Formula; Space group; System; Theory; Remark; Calculated electronic band gap [eV]; measured
ordered ZrI1.25Br0.75; Pm; -; HSEsol; -; 0.64; -
wurtzite SiC; -; (10-10)-plane biaxial strain: +0.5%; GFN1-xTB (tight binding); -; 2.65; unstrained SiC (2H, P63mc): band gap = 3.2 eV
LiBGeO4; I-4; at 6 GPa; GW (G₀W₀@PBE); -; 7.79; -
fcc Cu; -; -2.25% (001) biaxial strain, out-of-plane dimension fixed; GGA-PBEsol; -; 0.00; unstrained Cu (Fm-3m): band gap = 0 eV (a metal, no gap)
zincblende GaAs; -; [110] axis strained by -1.5%, remaining dimensions unchanged; GGA-PBE; -; 0.19; unstrained GaAs (sphalerite, F-43m): band gap = 1.43 eV (at Γ)
intermetallic Ti2RuCu; P4/mmm; -; TPSS; -; 0.00; -
CaSeO4; I41/a; -; HSE; -; 5.90; -
AlSbO4; P2/c; -; DD-r2SCANH with spin-orbit coupling; -; 5.74; -
rocksalt BaTe; Fm-3m; -; B3PW91; -; 2.40; -
RbTaCl6; F-43m; -; r2SCAN+rVV10; -; 2.99; -
AgCdScI6; P312; -; DD-r2SCANH with spin-orbit coupling; -; 2.17; -
SrSm2Al2O7 (strontium samarium aluminum oxide); I4/mmm; -; HSE; 4f levels left out; 5.09; -